Formula & Symmetry & Functional & Theoretical excess of the least direct gap over the band gap by DD-RSH-CAM [eV] \\
\hline
calcium aluminum oxide (CaAl$_2$O$_4$) & P2$_1$/m, #11 & DD-RSH-CAM & 0.00 \\
Th3N4 & R-3m & DD-RSH-CAM with spin-orbit coupling & 0.43 \\